First-principles data

When β-TaON (space group P21/c) is calculated with r2SCAN, the electron-phonon contribution to the band gap temperature coefficient at 300 K (fixed lattice) is -0.24 meV/K, the band gap ZPR at fixed lattice parameters is -239 meV and the phonon-induced band gap shift at 300 K (fixed lattice, including zero-point motion) is -274 meV.

We ran PBEsol on Sc2GeO5 (space group C2/c) and found that its low-frequency dielectric constant is 12.2.

When ScCo6Si6 (space group P6/mmm) is calculated with r2SCAN, the density of states at the Fermi level is 0.29 per eV per atom.

When the (211) surface of GdNiC2 (space group Amm2) is calculated with r2SCAN, the γ_surf is 1.68 J/m2.